{"formula": "tetragonal Sr₄Sb₂O", "sg": "No. 107", "xc": "DFT-r2SCAN", "largest e33 over all crystal orientations [C/m2]": 3.09}
{"formula": "FeSi-type ReSi", "xc": "PET-OMAD-S (machine-learned potential)", "remark": "without LO-TO splitting", "ω_max(Γ) [1/cm]": 446}
{"formula": "delta′-LiAl3", "sg": "Pm-3m", "xc": "DFT-PBEsol", "remark": "without LO-TO splitting", "ω_max(Γ) [1/cm]": 368}
{"formula": "Ti5Al3N", "sg": "P63/mcm", "xc": "DFT-r2SCAN", "density [g/cm³]": 4.12, "decomposition energy ΔEd (compound minus competing phases) [meV per atom]": 100, "cohesive energy [eV atom⁻¹]": 5.03, "N(EF) [per eV per atom]": 0.65}
{"formula": "tetragonal MnKTe₂", "sg": "No. 119", "xc": "DFT-r2SCAN", "cell volume per atom [Å^3/atom]": 33.6}
{"formula": "tetragonal Al₂ZnS₄", "sg": "No. 82", "xc": "DFT-PBEsol", "density [g/cm³]": 2.88, "experimental value": "Al2ZnS4 (wurtzite, P63mc): density = 2.65 g/cm³ (experimental density)"}
{"formula": "orthorhombic CuRbF₄", "sg": "No. 63", "xc": "r2SCAN+rVV10", "density [g/cm³]": 4.43, "decomposition energy ΔEd (compound minus competing phases) [meV per atom]": 30, "cohesive energy [eV atom⁻¹]": 3.62}
{"formula": "tetragonal ZnNaAs", "sg": "No. 129", "xc": "DFT-PBEsol", "density [g/cm³]": 4.529, "mean nearest-neighbour distance [Å]": 2.724, "a [Å]": 4.126, "c [Å]": 7.033, "mean bond length between the Zn site and its 4 nearest neighbours [Å]": 2.568, "experimental value": "a = 4.176, c = 7.088 Å (C38)"}
{"formula": "rhombohedral Pd₂IrTa(0001)", "sg": "No. 166", "xc": "RPBE", "RPBE ΔE_ads(*C) [eV]": 3.31, "RPBE ΔE_ads(*O) [eV]": -0.63, "difference in energy of adsorption (C minus O) at the GGA-RPBE level [eV]": 3.95}
{"formula": "CaMnF5", "sg": "Immm", "xc": "r2SCAN+U", "remark": "the magnetic order is undecided", "magnetization M [Bohr magnetons per atom]": 0.57}
{"formula": "triclinic Sn₃Se₂S₄", "sg": "No. 2", "case": "two-dimensional crystal, 2 layers", "xc": "PBE+D3(BJ)", "cleavage energy Ecl [J m⁻²]": 0.34}
{"formula": "Si2O3BrCl", "sg": "P1", "xc": "rev-vdW-DF2", "density [g/cm³]": 2.26}
{"formula": "trigonal Ti₂TaC₃", "sg": "No. 164", "case": "on the lattice of ZrTi2C3", "xc": "DFT-PBEsol", "ab-plane electron-phonon resistivity at 300 K [μΩ cm]": 20.83, "c-axis ρe-ph at 300 K [μΩ cm]": 18.87, "electron-phonon mass enhancement parameter λ": 0.460, "electron mean free path (EMFP) at 300 K [nm]": 6.659}
{"formula": "orthorhombic K₂Fe₂O₉As₂", "sg": "No. 62", "xc": "r2SCAN+U", "largest atomic magnetic moment [μB]": 3.95, "magnetization [T]": 0.00, "energy advantage of parallel spin alignment over the best alternative arrangement [meV per magnetic atom]": -44}
{"formula": "K4BeTe3O12", "sg": "R-3m", "xc": "DFT-r2SCAN", "cell volume per atom [Å^3/atom]": 13.7}
{"formula": "cubic PtPdSc₂", "sg": "No. 225", "xc": "DFT-PBE", "cell volume per atom [Å^3/atom]": 18.1}